Computed values

DFT-PBEsol gives the (100) surface of In2Al3P5 [Imm2] (8.0 Å film) a surface energy σ of 0.84 J m-2.

PW91 predicts that Cu3Ir [Pm-3m] has a formation enthalpy of 0.13 eV/atom.

HSE06+D3 gives SrSiP2 [#140] a computed Eg^dir of 1.33 eV and a ρ of 3.69 g cm⁻³.

r2SCAN+rVV10 predicts that Bi2Sn3I6 [#166] has a formation enthalpy of -0.41 eV/atom.

DFT-PBEsol predicts that rock-salt PbTe [Fm-3m] (temperature: 300) has a κL in the highest-conductivity direction (BTE, PBEsol, 300 K) of 2.43 W/(m·K), a PBEsol-BTE mean phonon thermal conductivity at 300 K neglecting phonon-isotope scattering of 2.44 W/(m·K), a PBEsol-BTE ratio of four-phonon to total scattering for heat-transporting modes at T = 300 K of 21 %, a phonon mean free path at 50% cumulative lattice thermal conductivity at 300 K (BTE, PBEsol) of 8.0 nm, a κ_lat (a axis, 300 K, PBEsol BTE) of 2.43 W/(m·K) and a κph,b (300 K, PBEsol BTE) of 2.43 W/(m·K). Measurements on it find a thermal conductivity of 0.024 W/(cm K) (273 K).

DFT (r2SCAN) gives In2Ni [#140] a formation enthalpy of -0.14 eV/atom.

DFT-PBEsol predicts that LuPd2Sb [#225] has a computed VBM–CBM gap of 0.00 eV.

MACE-MPA-0+D3(BJ) (machine-learned potential) predicts that a nanosheet of Hf2ZrSe6 [#12] (2 layers thick) has a cleaving energy of 0.46 J m-2.